Simulation summary

Crystal	Space group	System	Theory	Remark	Result
NiCu₂Br₈	P-1	-	HSE06 hybrid DFT	-	largest absolute integrated magnetization in any Ni atomic sphere 1.63 Bohr magnetons; largest absolute integrated magnetization in any Cu atomic sphere 0.54 Bohr magnetons; largest absolute integrated magnetization in any Br atomic sphere 0.12 Bohr magnetons
zinc-blende SiGe	F-43m	gallium substitutional on silicon next to a boron substitutional on silicon, an ordered alloy	HSE06 hybrid DFT	B_Si–Ga_Si(-2) can rearrange into a lower defect	μ_spin(q = -2) 0 Bohr magnetons
YbLaS₃	Pnma	at 300 K	r2SCAN meta-GGA	-	phonon thermal conductivity (κph) 1.5 W/(m·K); lattice thermal conductivity κl in the absence of isotopic disorder 1.5 W/(m·K); κL at 100 nm grain size 1.2 W/(m·K); thermal diffusivity of the lattice 0.94 mm²/s; volumetric heat capacity at constant volume 1.58 MJ/(m³ K); anharmonic linewidth/frequency (heat-capacity-weighted, %) 2.5
Rh₃Ti₅	Im-3m	neutral rhodium vacancy defect, 32-atom cell	DFT (PBEsol)	-	density of states within about 0.4 eV of the Fermi energy 1.064 states/eV per atom
BiLi₂S₃	P-1	-	r2SCAN meta-GGA	-	density-of-states mass of conduction electrons 1.9 m₀; effective density of states at the conduction band edge at 300 K 6.7e+19 cm⁻³; energy of the next conduction band above the lowest one 0.48 eV; hole effective mass 0.66 m₀; valence-band density-of-states effective mass 1.5 m₀; effective density of states for holes at T = 300 K 4.5e+19 cm⁻³
Mo₃NaCs₂F₁₂	R-3m	-	r2SCAN+U shifted to the HSE06 gap	-	photon energy hν at the 1 per micron onset of direct absorption 4.82 eV; theoretical optical absorption onset relative to Eg 1.32 eV; photon energy hν at the 10 per micron onset of direct absorption 7.67 eV; direct absorption coefficient at 589 nm 0.00 per μm; maximum theoretical PV efficiency for a 0.5-micrometer-thick absorber (direct absorption only) 0.0 %
ZnCo₄Hf₃	R-3m	-	r2SCAN meta-GGA	-	incompressibility 159 GPa
SnGe₇Se₄Te₄	Pm	-	r2SCAN+rVV10	-	unit-cell edge length a 9.180 Å; b 4.017 Å; lattice parameter c 12.39 Å; mass density 5.685 g/cc; average nearest-neighbor distance ⟨dNN⟩ 2.647 Å; ∠(a, c) of the conventional cell 111.7 degrees
BiGdO₄	C2/c	-	r2SCAN meta-GGA	-	convex hull distance ΔE_hull 6 meV/atom; cohesion energy 5.10 eV per atom; mass density 8.77 g/cc; ΔEf with SOC -2.077 eV per atom
Co(0001) on TaN(001) (rock salt structure)	-	-	r2SCAN+rVV10	this method failed its lab check	wetting angle 72 degrees
Ge₅Si₁₁	P1	-	r2SCAN + spin-orbit coupling	The undoped crystal's own electrons and holes change the coefficient by 10 μV/K or more up to 10¹⁹ per cm³ at 900 K, and the second set's often at heavier doping and lower temperature too. Those values hang on the gap, and on giving electrons and holes the same relaxation time. r2SCAN usually makes a gap too narrow. HSE06 gives these bands a gap of 1.03 eV	intrinsic electrical conductivity divided by the relaxation time at 600 K 0.010 ×10¹⁸ per Ω m s; intrinsic electrical conductivity divided by the relaxation time at 900 K 0.20 ×10¹⁸ per Ω m s
Mo₃TiSi₂C₆	P3m1	niobium substitutional on titanium, 1 in 4	r2SCAN meta-GGA	-	density of states within about 0.4 eV of the Fermi energy 0.434 states/eV per atom
C₂₈H₂₂N₄O₂	P-1	-	HSE06 hybrid DFT	-	theoretical minimum direct energy gap 3.50 eV; theoretical Eg (with SOC) 3.48 eV
Mn₂YSi₂	I4/mmm	-	r2SCAN meta-GGA	-	ΔEf -0.63 eV per atom
Nb₃Ga₂ deposited on InAlP₂ (001)	-	-	r2SCAN with HSE06 band edges	this method failed its lab check	Schottky barrier Φp 1.25 eV
ScBa₂SbO₆	Fm-3m	-	r2SCAN meta-GGA	-	highest pure quadrupole resonance frequency of oxygen 1.48 MHz
Pb₂AgBrCl₄	C2/m	-	r2SCAN+rVV10	-	electron effective mass 0.55 m₀
InMg₂Ca	F-43m	-	r2SCAN meta-GGA	-	ε2 at 3 eV excluding the intraband (Drude) term 10; ε2 at 5 eV excluding the intraband (Drude) term 2.0
Al₃LaCaO₇	Cmm2	-	r2SCAN meta-GGA	-	rms vibrational amplitude of calcium along a single axis at T = 298 K 0.100 Å; rms vibrational amplitude of lanthanum along a single axis at T = 298 K 0.076 Å; rms vibrational amplitude of aluminum along a single axis at T = 298 K 0.070 Å; rms vibrational amplitude of oxygen along a single axis at T = 298 K 0.097 Å
BiNO₂F₆	Cmmm	at 1.5 GPa	HSE06+D3	-	V/N 13.6 Å³ per atom
Al₄CdAs₄S	R3m	-	r2SCAN meta-GGA	-	r2SCAN phonon thermal conductivity in the a direction at 300 K from Boltzmann transport theory 25.34 W/(m·K); BTE-calculated b-direction phonon thermal conductivity κph at 300 K in r2SCAN 25.34 W/(m·K); lattice thermal conductivity along [001] at 300 K obtained by solving the BTE with r2SCAN force constants 8.47 W/(m·K); Λ50 at 300 K (phonon BTE, r2SCAN) 91.3 nm; directionally averaged lattice thermal conductivity κl at 300 K for a monoisotopic composition (Peierls–Boltzmann equation, r2SCAN) 19.95 W/(m·K); four-phonon scattering rate of heat-carrying phonons normalized to their total rate at 300 K (Boltzmann equation, r2SCAN functional) 15.0 %
ZnLi₂GeSe₄	Pc	-	r2SCAN meta-GGA	-	mean onsite force constant of the lithium atoms 42 N/m; mean onsite force constant of the zinc atoms 96 N/m; mean onsite force constant of the germanium atoms 220 N/m; mean onsite force constant of the selenium atoms 121 N/m
ZnAgBa₂	P4/mmm	-	r2SCAN meta-GGA	-	electric field gradient Vzz at Zn -0.62 ×10²¹ V/m²; electric field gradient asymmetry η at the zinc nucleus 0.00; absolute value of eQV_zz/h at the zinc nucleus 1.84 MHz; highest pure quadrupole resonance frequency of zinc 0.551 MHz
LaY2Cu2Al7	R-3m	-	r2SCAN meta-GGA	-	λe-ph 0.29; percentage of the electron-phonon coupling constant λ from the three lowest branches 14 %; superconducting transition temperature 0.00 K; anisotropic superconducting transition temperature 0.00 K; electronic specific heat coefficient γ including electron-phonon enhancement 16 mJ/(K² mol of formula units); Fermi-level density of states g(EF) summed over spin 0.45 per eV per atom
CrInPbF₆	P-31c	-	r2SCAN+U	-	magnetization 0.24 T
HgCd3F8	Pm-3m	-	r2SCAN shifted to the HSE06 gap	-	photon energy hν at the 10 per micron onset of direct absorption 5.73 eV; direct absorption coefficient at 589 nm 0.00 per μm; maximum theoretical PV efficiency for a 0.5-micrometer-thick absorber (direct absorption only) 0.0 %
PuRbO₄	P2₁/c	-	r2SCAN meta-GGA	-	closest Pu–O contact distance 1.80 Å; closest Rb–O contact distance 2.86 Å
Y₃Te₂S₂	C2/m	-	r2SCAN+rVV10	-	G-modulus 31.3 GPa; tensile modulus 79.4 GPa; Poisson's ratio 0.27; mass density 5.04 g/cc; bulk modulus B 56.9 GPa; universal anisotropic index 1.2
Ag₂Sr₂Ba	P4/mbm	-	r2SCAN meta-GGA	-	small-sphere absorption in water over the 400–700 nm range 42 μm²/μm³; small-sphere absorption in water over the 700–1350 nm range 7.1 μm²/μm³
Mg₇Cu₁₇O₂₄	Pmm2	-	HSE06 hybrid DFT	-	largest absolute integrated magnetization in any Cu atomic sphere 0.76 Bohr magnetons; largest absolute integrated magnetization in any O atomic sphere 0.18 Bohr magnetons
AlZn₇Y₂	P-4m2	-	r2SCAN meta-GGA	-	bare Drude plasma energy 5.86 eV; lowest unscreened intraband plasma energy over electric-field directions 5.38 eV; energy of the lowest-lying plasmon 13.24 eV; LSPR quality factor −ε′/ε″ (λ = 633 nm) 0.23; solar absorptance at zero transmittance 35 %; light transmittance τv of a 10 nm layer 34 %
(110)-oriented Zn₃MgS₄ surface	I-42m	top layer Zn₂S₂, then MgZnS₂, from the bulk band edges	r2SCAN meta-GGA	-	VBM depth below vacuum 6.64 eV